Formula; Space group; Theory; Result
ullmannite-type PdSbS; -; r²SCAN; "Pd 4d partial density of states at the Fermi level per eV per Pd atom 0.39; Sb 5s partial density of states at the Fermi level per eV per Sb atom 0.10; Sb 5p partial density of states at the Fermi level per eV per Sb atom 0.18; S 3p partial density of states at the Fermi level per eV per S atom 0.33"
La3Ni2Al3 intermetallic; #63; r²SCAN; "La 5d partial density of states at the Fermi level per eV per La atom 1.03; La 4f partial density of states at the Fermi level per eV per La atom 0.11; Ni 3d partial density of states at the Fermi level per eV per Ni atom 0.46; Al 3p partial density of states at the Fermi level per eV per Al atom 0.57"
HfCrAl intermetallic; #74; r²SCAN; "Hf 5d partial density of states at the Fermi level per eV per Hf atom 1.31; Cr 3d partial density of states at the Fermi level per eV per Cr atom 0.67; Al 3p partial density of states at the Fermi level per eV per Al atom 0.26"
calcium palladium germanide (Ca2PdGe); #38; r²SCAN; "Ca 3d partial density of states at the Fermi level per eV per Ca atom 0.38; Pd 4d partial density of states at the Fermi level per eV per Pd atom 0.27; Ge 4s partial density of states at the Fermi level per eV per Ge atom 0.009; Ge 4p partial density of states at the Fermi level per eV per Ge atom 0.82"
Ni2Pt6Ga intermetallic; #136; r²SCAN; "Ni 3d partial density of states at the Fermi level per eV per Ni atom 1.02; Pt 5d partial density of states at the Fermi level per eV per Pt atom 0.56; Ga 4s partial density of states at the Fermi level per eV per Ga atom 0.099; Ga 4p partial density of states at the Fermi level per eV per Ga atom 0.11"
Au5Ge2Sb2; #12; r²SCAN; "Au 5d partial density of states at the Fermi level per eV per Au atom 0.12; Ge 4s partial density of states at the Fermi level per eV per Ge atom 0.098; Ge 4p partial density of states at the Fermi level per eV per Ge atom 0.57; Sb 5s partial density of states at the Fermi level per eV per Sb atom 0.045; Sb 5p partial density of states at the Fermi level per eV per Sb atom 0.50"
Sr4PdGa intermetallic; #15; r²SCAN; "Sr 4d partial density of states at the Fermi level per eV per Sr atom 0.46; Pd 4d partial density of states at the Fermi level per eV per Pd atom 0.044; Ga 4s partial density of states at the Fermi level per eV per Ga atom 0.019; Ga 4p partial density of states at the Fermi level per eV per Ga atom 0.81"
LaMg4Pt2 intermetallic; #136; r²SCAN; "La 5d partial density of states at the Fermi level per eV per La atom 1.23; La 4f partial density of states at the Fermi level per eV per La atom 0.093; Pt 5d partial density of states at the Fermi level per eV per Pt atom 0.15"